First-principles data

TlGeCl3 (Pna21) / a search for surface states (r²SCAN+rVV10) (remark: may differ on a face or cut of like energy) / semilocal-DFT surface bandgap 2.85 eV